{"compound": "MoPo3O9", "space_group": "#148", "method": "r2SCAN+rVV10", "frequency of the lowest Γ-point optical mode [cm⁻¹]": 46, "max. Gamma-point phonon frequency (incl. LO/TO splitting) [cm⁻¹]": 862, "lowest principal static relative permittivity": 24.19}